Calculated properties

Compound; Space group; measured; Theory; Result
Ca6PS4; No. 63; -; r2SCAN; "shear modulus 34.7 GPa; Young's modulus 85.3 GPa; Poisson ratio 0.23; density 2.47 g/cm³; hydrostatic bulk modulus 52.4 GPa; universal anisotropy index 0.19"
BT2 (BaTi2O5); No. 62; BaTi2O5 (monoclinic, C2): density = 5.2 g/cm³ (single crystal); r2SCAN; "shear modulus 55.5 GPa; Young's modulus 142 GPa; Poisson ratio 0.28; density 4.72 g/cm³; hydrostatic bulk modulus 99.9 GPa; universal anisotropy index 0.85"
ScCoB4; Cmmm; -; r2SCAN; "shear modulus 190 GPa; Young's modulus 448 GPa"
RbVO2(SO4); No. 19; -; r2SCAN; "shear modulus 10.8 GPa; Young's modulus 28.5 GPa; Poisson ratio 0.33; density 3.25 g/cm³; hydrostatic bulk modulus 26.5 GPa; universal anisotropy index 2.3"
Y2Hf3N6; No. 12; -; r2SCAN; "shear modulus 129 GPa; Young's modulus 315 GPa"
Sc2CS; No. 166; -; r2SCAN; "shear modulus 98.3 GPa; Young's modulus 236 GPa; Poisson ratio 0.20; density 3.65 g/cm³; hydrostatic bulk modulus 132 GPa; universal anisotropy index 0.03"
Sr2SbAs2; No. 127; -; r²SCAN+rVV10; "shear modulus 11.9 GPa; Young's modulus 33.0 GPa; Poisson ratio 0.39; density 5.39 g/cm³; hydrostatic bulk modulus 50.3 GPa; universal anisotropy index 16"
Mn2(PO4)Cl; No. 33; -; r²SCAN+U; "shear modulus 28.6 GPa; Young's modulus 76.5 GPa; Poisson ratio 0.34; density 3.51 g/cm³; hydrostatic bulk modulus 77.4 GPa; universal anisotropy index 0.16"
Sc4GaS3; No. 139; -; r²SCAN+rVV10; "shear modulus 64 GPa; Young's modulus 158 GPa"
perovskite Mn2CrSbO6; -; -; r²SCAN+U+rVV10; "shear modulus 95 GPa; Young's modulus 246 GPa"
Mg3MnS4; No. 13; -; r2SCAN; "shear modulus 54.3 GPa; Young's modulus 133 GPa; Poisson ratio 0.23; density 3.02 g/cm³; hydrostatic bulk modulus 80.8 GPa; universal anisotropy index 0.01"
Sc6Co2Rh; No. 71; -; r2SCAN; "shear modulus 35.3 GPa; Young's modulus 93.2 GPa; Poisson ratio 0.32; density 4.82 g/cm³; hydrostatic bulk modulus 86.7 GPa; universal anisotropy index 0.12"
CoRhIrPt; No. 99; -; r2SCAN; "shear modulus 139 GPa; Young's modulus 357 GPa; Poisson ratio 0.28; density 16.8 g/cm³; hydrostatic bulk modulus 269 GPa; universal anisotropy index 0.46"
BaCaPd4Sn2; No. 187; -; r2SCAN; "shear modulus 26.1 GPa; Young's modulus 67.3 GPa; Poisson ratio 0.29; density 7.40 g/cm³; hydrostatic bulk modulus 47.6 GPa; universal anisotropy index 1.3"
Sr2TaO4; No. 139; -; r2SCAN; "shear modulus 66.7 GPa; Young's modulus 174 GPa; Poisson ratio 0.30; density 6.85 g/cm³; hydrostatic bulk modulus 145 GPa; universal anisotropy index 0.61"
RhPt2; I4/mmm; -; r2SCAN; "shear modulus 96.4 GPa; Young's modulus 256 GPa; Poisson ratio 0.33; density 18.3 g/cm³; hydrostatic bulk modulus 251 GPa; universal anisotropy index 0.44"